Computed values

DFT (r2SCAN) run on Zr2Ti3Ni2 (C2/m) finished: energy above hull = 55 meV/atom, cohesive energy = 5.18 eV/atom, states at Fermi level = 0.88 per eV per atom, unenhanced Sommerfeld coefficient = 14.42 mJ/(mol K²), density = 6.19 g/cm³
DFT (r2SCAN) run on Mn3Pt4Au (Pmmm) finished: energy above hull = 10 meV/atom, cohesive energy = 5.07 eV/atom, states at Fermi level = 0.23 per eV per atom, unenhanced Sommerfeld coefficient = 4.40 mJ/(mol K²), density = 15.64 g/cm³, formation energy with spin-orbit coupling = -0.578 eV/atom